Within r²SCAN, the BaScCo₄P₄ (001) surface (space group P4/mmm) (outermost layer a half layer of Ba, subsurface P) is found to have an E_vac − E_F of 1.8 eV.
Within r²SCAN, LaAuIn₂ (space group Cmcm) is found to have a first-neighbor distance r(Au–In) of 2.89 Å and a first-neighbor distance r(La–Au) of 3.23 Å.
Within r²SCAN, non-crystalline Fe₀.₈₄P₀.₁₆ (remark: a learned potential made the glass) is found to have a harmonic c_V at 100 K of 0.244 J/(g K), a harmonic c_V at 150 K of 0.338 J/(g K), a harmonic c_V at 200 K of 0.389 J/(g K), a harmonic c_V at 250 K of 0.418 J/(g K), a harmonic c_V at 300 K of 0.435 J/(g K) and a harmonic c_V at 400 K of 0.454 J/(g K).
The nitrogen self-interstitial (Nᵢ) in beta-NaFeO2-type CdGeN₂ (in equilibrium with the phases into which the crystal would decompose) was studied in r2SCAN with HSE06 band edges (remark: further charges may be stable), where its charge-state +1 formation energy (E_F at the VB maximum) equals 2.27 eV, its charge-state 0 formation energy (E_F at the VB maximum) equals 4.05 eV and its charge-state -1 formation energy (E_F at the VB maximum) equals 6.87 eV.
Sc2AlSi (space group Amm2) was studied in r²SCAN, where its DOS(E_F) equals 0.58 per eV per atom.
TaV2Sb (space group Ama2) was studied in r²SCAN, where its DOS(E_F) equals 0.39 per eV per atom.
Within r²SCAN, PtAu₆Zn (space group I4/mmm) is found to have a bare conduction-electron plasma energy E_p of 6.90 eV, a lowest bare plasma energy over all polarisations of 6.79 eV, a plasmonic quality factor −ε_1/ε_2 at 633 nm of 0.50, an opaque-surface solar absorptance α_sol of 30 %, a daylight transmittance of a 10 nm film of 32 % and a width of the photon-energy range with hyperbolic dispersion of 0.00 eV.
orthorhombic Cu₈GeS₆ was studied in r²SCAN, where its stiffness coefficient c11 equals 123 GPa, its stiffness coefficient c12 equals 57.3 GPa, its stiffness coefficient c13 equals 68.9 GPa, its stiffness coefficient c22 equals 90.1 GPa, its stiffness coefficient c23 equals 52.0 GPa and its stiffness coefficient c33 equals 84.5 GPa.
Within r2SCAN+U, LiMnPO₄ (space group Cmcm) (at 600 K) is found to have a 50% thermal conductivity accumulation frequency of 91 cm⁻¹ and a 90% thermal conductivity accumulation frequency of 275 cm⁻¹.
Within r²SCAN, CuNbO₃ (space group C2/m) (-1% biaxial strain in the (001) plane) (remark: without LO-TO splitting) is found to have a maximum zone-center phonon frequency (no LO-TO splitting) of 885 cm⁻¹.
Within r²SCAN, Mg₃YLu₂Rh₂Au (space group Amm2) is found to have a theoretical energy band gap of 0.0 eV.
Within r2SCAN+rVV10 with HSE06 band edges, MgCdZn₂Te₄ (space group I4̄2m) is found to have a p-type limit of E_F − E_V of -0.17 eV and an n-type doping limit below the CBM of 0.23 eV.